Calculated properties

We ran r²SCAN+rVV10 on Sb5Se5S2 in C2/m, monoclinic and found that its cell volume V (24 atoms) is 648.5 Å³ and its volume per atom is 27.02 Å³.